V5Mo in P-3m1, No. 164 by RPA@r²SCAN → ΔE_f -0.06 eV/atom
BaY2Ge3O10 in P2_1/m, No. 11 by r²SCAN shifted to the HSE06 gap → index of refraction for b-polarized light (589 nm) 1.78, principal refractive index at 589 nm (axis inclined 41° to c) 1.79, refractive index for 589 nm light polarised at an angle of 25° to the a-axis 1.81
NaCaSiO3(OH) in P2_1, No. 4, point defect F_O, Wyckoff 2a (0.18, 0.0, 0.8), at the chemical potential limit that most favors the defect by r²SCAN with HSE06 band edges → defect formation energy with E_F halfway between the VBM and CBM 1.56 eV
LiThNSe in R-3m, No. 166, [11-20], [1-100] shear strain component = +6.75% by GGA-PBEsol → frequency of the lowest Γ-point optical mode (negative values denote imaginary frequencies) 81.34 1/cm
BeB2Se4 in I-4, bands: hse06, direction: fastest, kelvin: 300, field: 100, length: 50 by ensemble Monte Carlo (on r²SCAN's valleys corrected by HSE06) (remark: still rising where the simulation ends) → maximum electron drift velocity 1.08 10⁷ cm/s
CsUVO6 in P21/c, (001) surface, ending in O over V by r2SCAN meta-GGA → shift of the outer O atoms toward the vacuum, relative to the slab midplane -0.15 angstrom
ordered Zr2.5Ti0.5Si2 in P4/m, No. 83 by GGA-PBEsol → ΔE_f -0.94 eV/atom
LaCo in P6_3/mmc, No. 194 by r2SCAN meta-GGA (remark: metallic, and in good metals electrons carry most of the heat) → Pugh ratio (K/G) 2.51, longitudinal elastic wave velocity (v_l) 3.56 km s⁻¹, shear sound velocity 1.82 km s⁻¹, mean sound velocity v_m 2.03 km s⁻¹, θ_Debye 212 K, lower limit of lattice thermal conductivity 0.49 W m⁻¹ K⁻¹
Na2FePdO4 in P2/m, No. 10 by r²SCAN+U → computed bandgap 0.00 eV
Bi2Ge3O9 in P63/m by r2SCAN meta-GGA → per-axis rms displacement of Bi atoms from equilibrium at 298 K 0.091 angstrom, per-axis rms displacement of Ge atoms from equilibrium at 298 K 0.079 angstrom, per-axis rms displacement of O atoms from equilibrium at 298 K 0.126 angstrom
Zr2Pd2InBi in I-42d, No. 122, at a temperature of 600 K by r2SCAN meta-GGA → single-grain lattice thermal conductivity κ_l (a axis, 100 nm grain) 2.3 W m⁻¹ K⁻¹, lattice thermal conductivity along the b axis within a single 100 nm grain 2.3 W m⁻¹ K⁻¹, lattice thermal conductivity along the c axis within a single 100 nm grain 2.2 W m⁻¹ K⁻¹
W (wolfram) by r2SCAN meta-GGA → imaginary part of the dielectric constant due to interband transitions at 3 eV 19, imaginary part of the dielectric constant due to interband transitions at 5 eV 19
PdZnIn4 in P4/mmm by GGA-PBEsol → frequency of the lowest Γ-point optical mode (negative values denote imaginary frequencies) 71.78 1/cm
HgZnTe2 in Pmn21, at 300 K by r²SCAN+rVV10 → median mean free path (MFP) of heat-conducting phonons 25 nm, median heat-carrier speed 1.5 km s⁻¹, median relaxation time of heat-carrying phonons 17 ps
BiSbO3 in C2/c, No. 15, Sb-121 Mossbauer data by r2SCAN meta-GGA → Sb IS vs. InSb -2.71 mm/s, quadrupolar coupling constant at the Sb nucleus 17.66 mm/s, electric field gradient V_zz at Sb -40.3 ×10²¹ V/m², η_Q(Sb) 0.45
orthorhombic Sr2Si in Pnma, electrons by HSE06 with spin–orbit coupling → peak τ-scaled power factor σS²/τ at 300 K under the constraint abs(S) ≥ 100 μV K⁻¹ 2.7 ×10¹⁰ W/(m K² s), peak τ-scaled power factor σS²/τ at 600 K under the constraint abs(S) ≥ 100 μV K⁻¹ 8.9 ×10¹⁰ W/(m K² s)
Ra2CrPuO6 in Fm-3m, No. 225 by r²SCAN+U → valence band effective density of states N_v at 300 K 4.9e+20 cm⁻³, energy separation to the next valence band of the same spin 0.00 eV, energy spacing ΔE between the α- and β-spin valence-band tops 0.01 eV
Si2CGe in Cm, (010) surface, 8.3 Å film by GGA-PBEsol → surface electron affinity (EA) 4.44 eV
sinoite (disilicon dinitride oxide), point defect Zn_Si, under the most favorable growth conditions for the defect by r²SCAN with HSE06 band edges → formation energy at the VBM for charge state -1 6.97 eV, formation energy at the VBM for charge state -2 9.55 eV
ordered Mg0.25Zn0.75S in I-42m, No. 121, point defect Al_Zn, 2b position, fractional coordinates 0, 0, 0.5 by HSE06 hybrid DFT → (+/0) thermodynamic transition level above the valence band edge 3.57 eV, (+/0) thermodynamic transition level below the conduction band edge 0.05 eV
C30H24CuN6O10S2 in P-1, No. 2 by r²SCAN+rVV10 shifted to the HSE06 gap → refractive index for 589 nm light polarised at an angle of 24° to the a-axis 1.76, principal refractive index at 589 nm (47° from b) 1.79, principal refractive index at 589 nm (axis inclined 33° to c) 2.15
In2NAs in P3m1, No. 156, biaxially strained by -3% in the (10-10) plane by DFT-LDA → computed bandgap 0.00 eV
Y2Ag in I4/mcm, No. 140 by optB88-vdW → electronic density of states near the Fermi level (within about 0.2 eV) 1.919 states/eV per atom
Ti2TaAl3 in Cmmm, No. 65, -1.2% [100] uniaxial strain by r2SCAN meta-GGA → volume per atom 16.1 A^3/atom
LaFe12 in I4/mmm, No. 139 by r2SCAN meta-GGA → product of resistivity and electron mean free path along the least favourable axis 17.9 ×10⁻¹⁶ Ω m², degree of transport spin polarisation 50 %
Sc3Fe2Zn in P4/mmm by r2SCAN meta-GGA → volume per atom 17.6 A^3/atom
Fe3GaSi2 in P4/mmm, (112) surface, no spin by r2SCAN meta-GGA → surface energy σ 2.44 J m⁻²
K3VO3S in P2_1/m, No. 11, point defect Si_V by r²SCAN with HSE06 band edges → zero-phonon energy for electron capture at a centre of charge 0 3.24 eV, relaxation energy for electron capture in charge state 0 0.67 eV, average phonon energy for electron capture in charge state 0 41 meV, Huang–Rhys factor (lower bound) for electron capture in the 0 charge state 16.3, configuration-coordinate crossing-point barrier for electron capture by the 0 charge state 2.46 eV, PL peak position for radiative electron capture by the 0 charge state 2.57 eV
Ca7Ag2Au2 in Imm2 by r2SCAN meta-GGA → electric field gradient V_zz at Ag -3.94 ×10²¹ V/m², η_Q(Ag) 0.38
MgZnO2 in R3m, at 4 GPa by AM05 → frequency of the lowest Γ-point optical mode (negative values denote imaginary frequencies) 113.2 1/cm, ε_∞ (isotropic average) 3.747, static refractive index n(0) averaged over directions 1.936, signed birefringence (n_ε − n_ω) -0.043
Co2PdSn4 in R-3m, No. 166 by r2SCAN meta-GGA → N(E_F) 0.53 per eV per atom
C14H9CuN6S in Ama2, No. 40 by r²SCAN+rVV10 → size of the S NMR quadrupolar coupling C_Q 35.6 MHz, highest ν_NQR(S) 17.9 MHz